First-principles data

Within PBEsol+DMFT, Sc3RhCo2 in I4/mmm, no. 139 (I4/mmm site ordering, fraction of unlike pairs = 67%) is found to have an electronic heat capacity coefficient γ of 8.766 mJ/(mol K²). AlCr4S8 in F-43m, no. 216 was studied in DFT (r2SCAN), where its isochoric heat capacity (50 K) equals 51 J/(mol K), its isochoric heat capacity (100 K) equals 140 J/(mol K), its isochoric heat capacity (200 K) equals 248 J/(mol K), its isochoric heat capacity (298 K) equals 285 J/(mol K), its isochoric heat capacity (600 K) equals 313 J/(mol K) and its isochoric heat capacity (1000 K) equals 320 J/(mol K). Within PBEsol+DMFT, the (001) facet of Ti5Co6Cu in Immm, no. 71 (thickness t = 6.0 Å) is found to have an electronic heat capacity coefficient γ of 46.06 mJ/(mol K²). non-crystalline Al0.38Y0.32Si0.3O1.348N0.201 was studied in r2SCAN+rVV10 (remark: a learned potential made the glass), where its vibrational entropy at 300 K equals 1.90 k_B per atom and its zero-point energy equals 86.6 meV/atom. ZrSn2O6 in P-31m, no. 162 was studied in DFT (r2SCAN), where its isochoric heat capacity (50 K) equals 18.9 J/(mol K), its isochoric heat capacity (100 K) equals 60.3 J/(mol K), its isochoric heat capacity (200 K) equals 130.5 J/(mol K), its isochoric heat capacity (298 K) equals 169.2 J/(mol K), its isochoric heat capacity (600 K) equals 207.9 J/(mol K) and its isochoric heat capacity (1000 K) equals 217.8 J/(mol K). Within a learned potential, harmonic, on a structure that the potential relaxed and DFT didn't, NaPd3Hg5 in P6/mmm, no. 191 (element: Na) is found to have a ratio of the lowest phonon gap's upper edge to its lower (1 if there is no gap) by a learned potential of 1, a zero-point energy by a learned potential of 18.0 meV per atom, a vibrational entropy at 298 K by a learned potential of 439.2 J/(mol K), a mean frequency of Na's vibrations by a learned potential of 82 cm⁻¹ and a root-mean-square displacement of Na along one axis at 298 K by a learned potential of 0.290 Å. Within PBEsol+DMFT, HfTiIn4Al6 in I-42m is found to have an electronic heat capacity coefficient γ of 13.98 mJ/(mol K²). Y5Te4Se in I4/mmm, no. 139 was studied in r2SCAN+rVV10, where its energy above hull equals 48 meV/atom, its cohesive energy equals 5.08 eV/atom, its states at Fermi level equals 0.45 per eV per atom, its unenhanced Sommerfeld coefficient equals 10.7 mJ/(mol K²), its density equals 6.14 g/cm³ and its formation energy with spin-orbit coupling equals -1.631 eV/atom.